Nb18Ga11Sb [C2] was studied in r²SCAN, where its density equals 8.34 g/cm3, its E$_{hull}$ (compound itself excluded from the hull) equals 21 meV/atom, its cohesive energy of the solid equals 5.41 eV per atom and its DOS at E$_{F}$ equals 0.31 per eV per atom. Within r²SCAN+rVV10, MnSb4Se7 [Cm] is found to have a density of 5.63 g/cm3.